Computed values

Task: estimate the a learned potential, quasi-harmonic to first order, at constant pressure, on a structure that the potential relaxed and DFT didn't result for orthorhombic Pd5KP3 (space group Cmcm).
Answer: Cp at room temperature (MLIP) 214.2 J/(mol K)

Q: What does a learned potential, quasi-harmonic to first order, at constant pressure, on a structure that the potential relaxed and DFT didn't give for Be3B2N (space group P-6m2)?
A: The Cp at room temperature (MLIP) is 83.4 J/(mol K).

Task: estimate the PET-OMAD, quasi-harmonic to first order, at constant pressure (on a structure that the potential relaxed and DFT didn't) result for Sr2PI (space group R-3m).
Answer: Cp at room temperature (MLIP) 99.6 J/(mol K)

Task: estimate the PET-OMat, quasi-harmonic to first order, at constant pressure (on a structure that the potential relaxed and DFT didn't) result for YRuSi3 (space group I4mm).
Answer: Cp at room temperature (MLIP) 113.5 J/(mol K)

Q: What does PET-OMAD, quasi-harmonic to first order, at constant pressure, on a structure that the potential relaxed and DFT didn't give for hexagonal AuCaLi (space group P-62m)?
A: The Cp at room temperature (MLIP) is 72.6 J/(mol K).

Q: What does PET-OMAD, quasi-harmonic to first order, at constant pressure (on a structure that the potential relaxed and DFT didn't) give for rhombohedral Bi2PbMg5 (space group R-3m)?
A: The Cp at room temperature (MLIP) is 196.0 J/(mol K).

Q: What does a learned potential, quasi-harmonic to first order, at constant pressure, on a structure that the potential relaxed and DFT didn't give for tetragonal FeNi2LiO4 (space group I4/mmm)?
A: The Cp at room temperature (MLIP) is 159.2 J/(mol K).

Q: What does PET-OMat, quasi-harmonic to first order, at constant pressure (on a structure that the potential relaxed and DFT didn't) give for cubic MgYb3 (space group Pm-3m)?
A: The Cp at room temperature (MLIP) is 98.8 J/(mol K).